Calculated properties

1. C11H11NOS2 (#2): HSE06 computed electronic band gap 3.0 eV
2. Sr3TiV2O9 (strontium titanium vanadium oxide) (#5): HSE06 computed electronic band gap 1.9 eV
3. BaCd2O3 (barium cadmium oxide) (#44): HSE06 computed electronic band gap 1.7 eV
4. ZnAu2O4 (zinc gold oxide) (#141): HSE06 computed electronic band gap 2.5 eV
5. HK2NaTe (#123): HSE06 computed electronic band gap 2.5 eV
6. zinc sulfide (#156), biaxially strained by +0.8% in the (0001) plane: optB88-vdW computed electronic band gap 2.0 eV; vs lab value: unstrained ZnS (phase not stated): band gap 3.8 eV (direct)
7. Ca2Cl2S (#166): sX-LDA computed electronic band gap 4.4 eV
8. HfZrSn2O8 (hafnium zirconium tin oxide) (#6): r²SCAN computed electronic band gap 3.6 eV
9. TiVO4 (titanium vanadium oxide) (#11): HSE06 computed electronic band gap 2.3 eV
10. LaYV2O8 (I-4m2), at 12 GPa: vdW-DF-cx computed electronic band gap 2.9 eV
11. Ta2Te9 (tantalum telluride) (#2): HSE06 computed electronic band gap 0.8 eV
12. Fe2NiAuN (iron nickel gold nitride) (#123): HSE06 computed electronic band gap 0.0 eV
13. Hg2Mg2S3Te (Cm): LDA computed electronic band gap 0.3 eV
14. LiGdMnO3 (lithium gadolinium manganese oxide) (#63): r2SCAN+U computed electronic band gap 0.2 eV
15. indium sulfide (#167), under biaxial strain of -3% in the (11-20) plane, other dimensions fixed: HSE06 computed electronic band gap 1.9 eV; vs lab value: unstrained In2S3 (β, I41/amd): band gap 2.0 eV (direct)
16. Pt2Si3 (P63/mmc), at 8 GPa: HSE06 computed electronic band gap 0.0 eV
17. AgGa3Al4 intermetallic (#44): r²SCAN computed electronic band gap 0.0 eV
18. MnAlF5 (manganese aluminum fluoride) (#71), biaxially strained by +0.8% in the (100) plane: HSE06 computed electronic band gap 5.9 eV
19. barium manganese fluoride (#36): r2SCAN+U computed electronic band gap 4.2 eV
20. IrPtAg intermetallic (#129): r²SCAN computed electronic band gap 0.0 eV
21. Sn2SeS3 (P-1): HSE06 computed electronic band gap 1.6 eV
22. Ca2ZnSn (Fm-3m): HSE06 computed electronic band gap 0.0 eV
23. CuAlS2 (Pmc21): an optimally tuned hybrid with spin-orbit coupling computed electronic band gap 3.3 eV; vs lab value: CuAlS2 (chalcopyrite, I-42d): band gap 3.5 eV
24. C14H10Cu2N6O (#7): HSE06 computed electronic band gap 2.2 eV